Calculated properties

Y4RuRh [I4_1/amd] was studied in DFT-r2SCAN, where its resistivity times mean free path along worst axis equals 18.7 ×10⁻¹⁶ Ω m².